First-principles data

Formula; Space group; Theory; ε_1 at 633 nm; ε_2 at 633 nm
Pd12CuBi3; P4/mmm; DFT-r2SCAN; -6.2; 35
Ti3Mn2Ru; P4/mmm; DFT-r2SCAN; 6.2; 21
Sc3RhPt2Ga3; P-62m; DFT-r2SCAN; 7.2; 17
Yb2MgSi2; P4/mbm; DFT-r2SCAN; 5.4; 12
Au6Sn2Sb; C2/m; DFT-r2SCAN; -17; 23
Mg2Ag3Sn2; Immm; DFT-r2SCAN; -7.7; 14
CaGaSb; Cmcm; r2SCAN+rVV10; 19; 7.4
NdMnGe; P4/nmm; DFT-r2SCAN; 6.7; 22
Sc3HfRh2; Pmc2_1; DFT-r2SCAN; 2.7; 18
Ni2Ge; P-1; DFT-r2SCAN; -3.2; 17
SrGa2Al3; C2/m; DFT-r2SCAN; -5.4; 31
La2Pd5Sn; I4mm; DFT-r2SCAN; -1.1; 17
Ba2Cu4Zn5; C2/m; DFT-r2SCAN; -12; 14
Mg4NiAg3; P4/mmm; DFT-r2SCAN; -9.9; 16
Y2PSe; I41/amd; DFT-r2SCAN; 1.8; 1.0
Sr2PdAu3Bi4; P-4m2; r2SCAN+rVV10; 0.99; 18
ScTiSi2; Amm2; DFT-r2SCAN; 6.2; 16
Pd2Cu3Au; Cmmm; DFT-r2SCAN; -10; 18
CaRuSi2; P2_1/m; DFT-r2SCAN; 4.1; 12
La2Ni3InGe4; P-4m2; DFT-r2SCAN; 5.0; 17
BaMg12; I4/mmm; DFT-r2SCAN; -25; 15
AgCu2SiS4; I-42m; DFT-r2SCAN; 3.6; 0.64
YCu9Ga2; I41/amd; DFT-r2SCAN; -11; 9.5
BaLa5In4; P4/mmm; DFT-r2SCAN; -4.8; 17
Y8Te3Se3S; R-3m; r2SCAN+rVV10; -3.3; 12
Au3Al2; Pnma; DFT-r2SCAN; -14; 29
HgSb2; I41/amd; r2SCAN+rVV10; -26; 28
Zr3Ti2TaN6; C2/m; DFT-r2SCAN; -15; 4.1
V3GaC; Cmcm; DFT-r2SCAN; 1.7; 22
TaGe; Immm; DFT-r2SCAN; 5.3; 23
RhIr2Zn; C2/m; DFT-r2SCAN; -19; 30
Sr3ZnAl4; Pmmn; DFT-r2SCAN; 2.2; 23